{"compound": "HfTi2S6", "space_group": "No. 148", "method": "rVV10", "unit cell volume (hexagonal axes, 27 atoms) [Å³]": 557.3}
{"compound": "Cs2SiH6", "space_group": "No. 225", "method": "DFT-r2SCAN", "unit cell volume [Å³]": 620.3, "number of formula units Z": 4, "volume per atom [Å³]": 17.23}